Computed values

Formula, Symmetry, Functional, Remark, Magnetic moment [μB per formula unit]
LiCa4Ag3, Pmm2, r²SCAN+rVV10, -, 0.00
MoTlOI4, "C2, #5", r²SCAN, not the ground state, 1.00
YCr2CdO6, "Pm, #6", r²SCAN, another spin order may be lower, 5.0
Y3RuGa3, C2/m, r²SCAN, -, 0.00
L12 Pt3Ni, Pm-3m, r²SCAN, not the ground state; doubtful, 1.75
Ba2Bi2O2Se3, "C2/m, #12", r²SCAN, -, 0.00
Ra3Ac4O9, "R3, #146", r²SCAN, -, 0.00
Co2FeAl, Fm-3m, PW91, -, 4.98
Ca2BC2N2(CN), "Cm, #8", r²SCAN+rVV10, -, 0.00
Sc2Zr5GeSe14, P1, r²SCAN, -, 0.00
LuNiF5, "C2/c, #15", HSE06, another spin order may be lower, 2.00
Sc2Fe2SiP, "Pmc2_1, #26", r²SCAN, -, 4.44
K2Pb2(SO4)3, I213, r²SCAN, -, 0.00
NiIn2, "Cmcm, #63", r²SCAN, -, 0.00
CdZnTeSe, "R3m, #160", r²SCAN+rVV10, -, 0.00
Ba4SnSb, "I4_1/amd, #141", r²SCAN, -, 0.95